Calculated properties

PET-OMAD-S (machine-learned potential) run on Cd3SSeTe (Imm2) finished: cell volume (12 atoms) = 276.6 Å³
PET-OMAD-S (machine-learned potential) run on Zr3MoN4 (Cmmm) finished: unit cell volume (16 atoms) = 180.3 Å³